Computed values

Compound	Space group	Theory	Result
AuAsSe	#14	r²SCAN+rVV10 shifted to the HSE06 gap	theoretical absorption onset energy minus bandgap 0.67 eV; threshold energy for direct absorption of 10 per micrometer 1.45 eV; absorption coefficient at 589 nm from direct transitions 57 per μm; theoretical maximum power conversion efficiency of a 0.5 μm thick solar cell from direct absorption 5.8 %
Lu2Co3NiSi4	C222	HSE06	density of states within about 0.2 eV of the Fermi energy 0.376 states/eV per atom